Simulation summary

Within SevenNet-0 (machine-learned potential), Cr4TaW4 (I4/mmm) is found to have a stiffness matrix element C44 of 39.52 GPa, a Hill-averaged Poisson ratio of 0.432, a vL (polycrystal) of 4.713 km s⁻¹, a polycrystalline shear wave velocity of 1.635 km s⁻¹ and a Debye temperature from elastic constants of 227.8 K.